First-principles data

formula	space group	functional	result
Mg2AgAl3	P63/mmc	DFT (r2SCAN)	interband ε2 (0.5 eV) 114; interband ε2 (0.75 eV) 111; interband ε2 (1 eV) 69; interband ε2 (1.25 eV) 53; interband ε2 (1.5 eV) 43; interband ε2 (2 eV) 28
As1 Sn3 Te2	I4/mmm, tetragonal	r2SCAN+rVV10	interband ε2 (3 eV) 15; interband ε2 (5 eV) 3.0
La8Ir3PdTe4	R-3m	r2SCAN+rVV10	interband ε2 (3 eV) 17; interband ε2 (5 eV) 9.2
Au2 Gd1 Zn3	P6/mmm, hexagonal	DFT (r2SCAN)	interband ε2 (0.5 eV) 90; interband ε2 (0.75 eV) 64; interband ε2 (1 eV) 33; interband ε2 (1.25 eV) 21; interband ε2 (1.5 eV) 17; interband ε2 (2 eV) 12
Ga8 Rh1 Zr2	P4/mmm, tetragonal	DFT (r2SCAN)	interband ε2 (0.5 eV) 52; interband ε2 (0.75 eV) 48; interband ε2 (1 eV) 39; interband ε2 (1.25 eV) 34; interband ε2 (1.5 eV) 23; interband ε2 (2 eV) 21
Cu1 Ge1 Pd1 Ru1	F4̄3m, cubic	DFT (r2SCAN)	interband ε2 (0.5 eV) 22; interband ε2 (0.75 eV) 35; interband ε2 (1 eV) 29; interband ε2 (1.25 eV) 22; interband ε2 (1.5 eV) 27; interband ε2 (2 eV) 15
Ag2Ga8Al	C2/m	DFT (r2SCAN)	interband ε2 (3 eV) 15; interband ε2 (5 eV) 3.3
Au2 Mn1 Nb1	P4/mmm, tetragonal	DFT (r2SCAN)	interband ε2 (0.5 eV) 75; interband ε2 (0.75 eV) 44; interband ε2 (1 eV) 40; interband ε2 (1.25 eV) 35; interband ε2 (1.5 eV) 28; interband ε2 (2 eV) 18
Ni1 Pt3 Si4	P2₁/m, monoclinic	DFT (r2SCAN)	interband ε2 (3 eV) 16; interband ε2 (5 eV) 12
Au4 In1 Pd3	Immm, orthorhombic	DFT (r2SCAN)	interband ε2 (0.5 eV) 59; interband ε2 (0.75 eV) 33; interband ε2 (1 eV) 26; interband ε2 (1.25 eV) 19; interband ε2 (1.5 eV) 16; interband ε2 (2 eV) 16
Pd6 Sb1 Zn5	Cmmm, orthorhombic	DFT (r2SCAN)	interband ε2 (3 eV) 9.0; interband ε2 (5 eV) 8.6
Pt8In2As	P4/mmm	DFT (r2SCAN)	interband ε2 (0.5 eV) 37; interband ε2 (0.75 eV) 27; interband ε2 (1 eV) 35; interband ε2 (1.25 eV) 39; interband ε2 (1.5 eV) 54; interband ε2 (2 eV) 34
Ta2NiTeSe4	Cmcm	r2SCAN+rVV10	interband ε2 (3 eV) 6.5; interband ε2 (5 eV) 9.1
La3 Pd4 Sb4	Immm, orthorhombic	DFT (r2SCAN)	interband ε2 (0.5 eV) 38; interband ε2 (0.75 eV) 30; interband ε2 (1 eV) 25; interband ε2 (1.25 eV) 19; interband ε2 (1.5 eV) 15; interband ε2 (2 eV) 14
Ni1 Zn1	C2/m, monoclinic	DFT (r2SCAN)	interband ε2 (0.5 eV) 47; interband ε2 (0.75 eV) 29; interband ε2 (1 eV) 28; interband ε2 (1.25 eV) 24; interband ε2 (1.5 eV) 20; interband ε2 (2 eV) 14
Al1 Ca1 Y1 Zn1	P4mm, tetragonal	DFT (r2SCAN)	interband ε2 (0.5 eV) 73; interband ε2 (0.75 eV) 29; interband ε2 (1 eV) 18; interband ε2 (1.25 eV) 17; interband ε2 (1.5 eV) 19; interband ε2 (2 eV) 21
VPdPt2	P4/mmm	DFT (r2SCAN)	interband ε2 (0.5 eV) 63; interband ε2 (0.75 eV) 46; interband ε2 (1 eV) 35; interband ε2 (1.25 eV) 34; interband ε2 (1.5 eV) 39; interband ε2 (2 eV) 43
Ga2 Ge1 Pd1 Sr1	Imm2, orthorhombic	DFT (r2SCAN)	interband ε2 (3 eV) 13; interband ε2 (5 eV) 7.6
In2 Pd3 Zn1 Zr3	Amm2, orthorhombic	DFT (r2SCAN)	interband ε2 (3 eV) 14; interband ε2 (5 eV) 11
dimolybdenum nitride	P6₃/mmc, hexagonal	DFT (r2SCAN)	interband ε2 (0.5 eV) 15; interband ε2 (0.75 eV) 19; interband ε2 (1 eV) 14; interband ε2 (1.25 eV) 19; interband ε2 (1.5 eV) 27; interband ε2 (2 eV) 21
Co1 In1 La4 Te1	Cmcm, orthorhombic	DFT (r2SCAN)	interband ε2 (3 eV) 9.5; interband ε2 (5 eV) 8.7
Mn2TiSb	Fm-3m	DFT (r2SCAN)	interband ε2 (0.5 eV) 28; interband ε2 (0.75 eV) 26; interband ε2 (1 eV) 31; interband ε2 (1.25 eV) 27; interband ε2 (1.5 eV) 24; interband ε2 (2 eV) 27
La1 Pt2 Rh1	R3̄m, rhombohedral	DFT (r2SCAN)	interband ε2 (3 eV) 15; interband ε2 (5 eV) 7.5
As3 N1 Sn2 Zn2	C2, monoclinic	DFT (r2SCAN)	interband ε2 (0.5 eV) 3.0; interband ε2 (0.75 eV) 2.9; interband ε2 (1 eV) 3.1; interband ε2 (1.25 eV) 3.4; interband ε2 (1.5 eV) 5.0; interband ε2 (2 eV) 9.0